An yttrium antisite on the strontium site (Y(Sr)) in Y₂SrO₄ [Pnma, No. 62] (in the growth that favours it most) was studied in r2SCAN with HSE06 band edges (remark: further charges may be stable), where its formation energy with Fermi level at valence band top (charge +1) equals -3.36 eV and its formation energy with Fermi level at valence band top (charge -1) equals 6.90 eV.
Within r2SCAN with HSE06 band edges, oxygen on the fluorine site (O(F)) in LiAsF₆ [R3̄, No. 148] (in the growth that favours it most) is found to have a formation energy with Fermi level at valence band top (charge +1) of -0.03 eV, a formation energy with Fermi level at valence band top (charge 0) of 1.90 eV and a formation energy with Fermi level at valence band top (charge -1) of 6.87 eV.
Yttrium on the calcium site (Y(Ca)) in scheelite-type CaSeO₄ (in equilibrium with the phases into which the crystal would decompose) was studied in r2SCAN with HSE06 band edges (remark: further charges may be stable), where its formation energy with Fermi level at valence band top (charge +1) equals -2.58 eV.
Within r2SCAN with HSE06 band edges, a barium antisite on the potassium site (Ba(K)) in YBaKSi₂O₇ [P2₁/c, No. 14] (in the growth that favours it most) (remark: further charges may be stable) is found to have a formation energy with Fermi level at valence band top (charge +1) of -4.19 eV, a formation energy with Fermi level at valence band top (charge 0) of 1.50 eV and a formation energy with Fermi level at valence band top (charge -1) of 8.52 eV.